Simulation summary

1. Sr3CrSbO7 [I4mm]: r2SCAN+U and HSE06 C11 289 GPa, C12 59.6 GPa, C13 72.8 GPa, C33 208 GPa, C44 69.2 GPa, C66 84.8 GPa
2. LuYO2(O2) [Cm], point defect Cl(O), site 2a at 0.59 0 0.78, in equilibrium with the phases into which the crystal would decompose: r2SCAN with HSE06 band edges defect formation enthalpy with the Fermi energy at midgap 3.68 eV
3. wurtzite gallium nitride, Ca(Ga)-B(Ga) complex: HSE06 magnetic moment (q = +1) 2 μ_B, magnetic moment (q = 0) 1 μ_B, magnetic moment (q = -1) 0 μ_B
4. Rb2ThBr5Cl [I4mm]: r2SCAN with spin–orbit coupling hole-band spin splitting 11 meV, coefficient α of the SOC-induced valence-band spin splitting 0.17 eV Å, SOC-induced conduction-band spin splitting 0.00 meV
5. WPt6Zn [P4/mmm]: r2SCAN ΔH_f -0.36 eV per atom
6. TlHClBr [Cm], (010)-oriented surface, 15.0 Å film: LDA valence band maximum below the vacuum level 6.32 eV
7. SrNiZr2N4 [Cmcm]: r2SCAN absolute value of eQV_zz/h at the nickel nucleus 17.0 MHz, highest ν_NQR(Ni) 8.51 MHz, Zr-site V_zz 2.48 ×10²¹ V/m², η of the EFG at Zr 0.28, absolute value of eQV_zz/h at the zirconium nucleus 10.5 MHz, highest ν_NQR(Zr) 3.12 MHz
8. Ba2YInS5 [Cmc21], holes in the valence band: HSE06 with spin–orbit coupling S (600 K, doping 1e+18 cm⁻³) 661 μV K⁻¹, S (600 K, doping 1e+19 cm⁻³) 464 μV K⁻¹, S (600 K, doping 1e+20 cm⁻³) 274 μV K⁻¹, S (600 K, doping 1e+21 cm⁻³) 123 μV K⁻¹
9. ZnGaSnSb3 [C222]: r2SCAN+rVV10 (remark: without spin-orbit coupling) calculated E_gap 0.07 eV
10. InCuGa2O4 [P-6m2], (11-20)-oriented surface, 4.5 Å film: HSE06 calculated direct band gap 1.268 eV
11. barium pyroborate [Immm]: r2SCAN energy separation ΔE to the next valence band 0.88 eV
12. Co2FeSe4 [C2/m]: r2SCAN ρ × λ (worst axis) 94.1 ×10⁻¹⁶ Ω m²